Simulation summary

r²SCAN+rVV10 run on Pd(111) on top of NaCl(001) finished: interfacial distance = 2.75 Å
r²SCAN+rVV10 run on Ir(111) on top of Ta₂O₅(110) finished: interfacial distance = 2.13 Å